We ran r²SCAN on Mg8Ga2Al (space group Immm) and found that its formation energy is -0.06 eV per atom.

We ran GGA-PBEsol on monoclinic Rb2AuCuTe2 (space group C2/m) and found that its formation energy is -0.57 eV per atom.

We ran r²SCAN on MnPd6Al (space group P4/mmm) and found that its site moments (Mn) is 4.14 μB.

When Cu3S2 (space group P-421m) is calculated with r2SCAN+SOC, the orbital moments (spins along c, S) is -0.003 μB and the orbital moments (spins along a, S) is -0.001 μB.